Calculated properties

## trigonal Ti$_2$CrN$_3$ in No. 164
MACE-MPA-0 (machine-learned potential) results
cell volume V: 54.60 Å³
number of atoms in the cell: 6

## monoclinic Ba$_6$Si$_2$I$_3$Cl in No. 12
r2SCAN+rVV10 results
cell volume V (24 atoms): 991.9 Å³

## trigonal Al$_8$P$_7$As in No. 156
PET-OMat-S (machine-learned potential) results
cell volume V: 339.1 Å³
number of formula units Z: 1

## orthorhombic PbZrO$_3$ in No. 38
vdW-DF-cx results
cell volume V (Z = 2): 145.7 Å³

## trigonal ZnSnN$_2$ in No. 156
r2SCAN+D3(BJ) results
cell volume V (Z = 1): 53.99 Å³

## K2B4O7 in P-1
HSEsol results
cell volume V (52 atoms): 612.0 Å³

## orthorhombic Cu$_2$CdSnSe$_3$Te in No. 39
r2SCAN results
cell volume V: 830.4 Å³
number of formula units Z: 4

## Ba2Cd4P2SbAs in I4mm
PBEsol results
cell volume V (20 atoms): 600.8 Å³

## Hf3BN2 in Immm
PBEsol results
cell volume V (12 atoms): 145.2 Å³

## Ba3Ge2 in P43212
PBEsol results
cell volume V (Z = 4): 664.9 Å³
volume per atom: 33.25 Å³

## tetragonal BaGa$_4$Zn$_3$ in No. 123
SG4 results
cell volume V (8 atoms): 157.5 Å³
volume per atom: 19.69 Å³

## tetragonal VNbO$_4$ in No. 109
PBE results
cell volume V: 267.4 Å³
number of formula units Z: 4

## cubic Fe$_2$MnGa in No. 225
HSE06 results
cell volume V (16 atoms): 223.8 Å³

## orthorhombic CaLaMg$_4$ in No. 71
r2SCAN results
cell volume V: 349.9 Å³
number of atoms in the cell: 12

## tetragonal Zr$_4$CoNi in No. 97
PET-OMat-S (machine-learned potential) results
cell volume V (12 atoms): 221.2 Å³

## monoclinic Ni$_2$Pt$_2$Al in No. 12
PET-OMat-S (machine-learned potential) results
cell volume V (10 atoms): 133.3 Å³